Calculated properties

1. BaMgF6 in C2/m: r2SCAN E above hull 87 meV/atom, cohesive energy per atom 4.07 eV/atom, density 3.92 g/cm3
2. crystalline Rh on a ZrO$_{2}$ substrate, with 2 interfacial O atoms per nm²: r2SCAN with HSE06 band edges (remark: a learned potential made the glass; doubtful) p-type Schottky barrier 2.874 eV
3. Y$_{2}$PdGe$_{3}$ in Fmmm, No. 69: r2SCAN perceptual lightness L* 76, a* (CIELAB colour) 0.00, colour coordinate b* 2, CIELAB chroma C* 2
4. Ca$_{2}$NbWO$_{6}$ in P2$_{1}$/c, No. 14: r2SCAN+U principal EFG component V$_{zz}$ at the Ca site -2.26 ×10²¹ V/m², η of the EFG at Ca 0.24, Ca quadrupolar coupling magnitude 2.23 MHz, highest Ca NQR frequency 0.475 MHz, principal EFG component V$_{zz}$ at the Nb site -1.97 ×10²¹ V/m², η of the EFG at Nb 0.58
5. CdZn$_{2}$Se$_{3}$ in P3m1, No. 156, pressure: 1.5 GPa: r2SCANh calculated lowest direct band-gap energy E$_{dir}$ 1.976 eV
6. HgCdTe$_{2}$(112) [zincblende (110)] grown on ZnSnSb$_{2}$(110), lattice match 4: r2SCAN+rVV10 W$_{sep}$ 0.95 J m-2, closest approach of atoms across the junction 2.64 Å, potential energy step across the interfacial dipole layer 0.07 eV
7. Pm-3m NiAl(110) on I-42d ZnSnP2(110): r2SCAN+rVV10 (remark: this method failed a lab check: work of separation) W$_{sep}$ 1.65 J m-2
8. Mg5Ru in C2/m: r2SCAN ΔE$_{f}$ 0.00 eV/atom
9. Ca2IrCu3Ge4 in P-4m2: r2SCAN elastic stiffness C11 136 GPa, elastic stiffness C13 80.5 GPa, elastic stiffness C33 158 GPa, elastic stiffness C44 35.8 GPa, elastic stiffness C66 26.7 GPa
10. C$_{8}$H$_{7}$KS$_{2}$ in P2$_{1}$/c, No. 14: r2SCAN+rVV10 ΔE$_{f}$ -0.13 eV/atom
11. amorphous ZrO2, Be on Zr's site, mean over sites, Fermi level at the valence band's top, against hcp Be and ω-Zr: r2SCAN (remark: the same calculation in HSE06 failed its lab check; a learned potential made the glass) ΔE$_{f}$ (charge state 0) 6.95 eV, ΔE$_{f}$ (charge state -1) 8.14 eV, ΔE$_{f}$ (charge state -2) 8.50 eV
12. SrWON$_{2}$ in P1, No. 1, La$_{\mathrm{Sr}}$ center, site 1a: 0.74 0.77 0.75: r2SCAN with HSE06 band edges (0/+1) charge transition level above the VBM 1.40 eV, (0/+1) charge transition level below the CBM 0.00 eV